Computed values

[r2SCAN] tetragonal Al₄HfSc₅ in P4/mmm: Fermi-level DOS projected onto Sc 3d orbitals (per eV per Sc atom) = 0.73, Fermi-level DOS projected onto Hf 5d orbitals (per eV per Hf atom) = 1.15, Fermi-level DOS projected onto Al 3p orbitals (per eV per Al atom) = 0.21
[r2SCAN] Y3Cu2Sn4 in C2/m: unscreened intraband plasma energy = 3.09 eV, smallest eigenvalue of the unscreened plasma frequency tensor = 2.52 eV, lowest bulk plasmon energy = 13.78 eV, solar absorptance of an opaque sample = 48 %, T_lum (film thickness 10 nm) = 23 %, width of the photon-energy range with hyperbolic dispersion = 0.00 eV
[r2SCAN shifted to the HSE06 gap] tetragonal Au₂SrO₄ in I4₁/a: energy at which direct absorption first reaches 1 per micrometre = 3.64 eV, calculated blueshift of the absorption onset from the bandgap = 0.39 eV, energy at which direct absorption first reaches 10 per micrometre = 4.27 eV, direct contribution to the absorption coefficient at 589 nm = 0.00 per μm, photovoltaic efficiency limit of a 0.5 μm film from direct optical transitions = 1.1 %
[HSE06 + spin-orbit coupling] LaAgO3 in Pbcm, electrons: thermopower at room temperature for a doping level of 1e+18 cm⁻³ = -688 μV/K, thermopower at room temperature for a doping level of 1e+19 cm⁻³ = -490 μV/K, thermopower at room temperature for a doping level of 1e+20 cm⁻³ = -294 μV/K, thermopower at room temperature for a doping level of 1e+21 cm⁻³ = -117 μV/K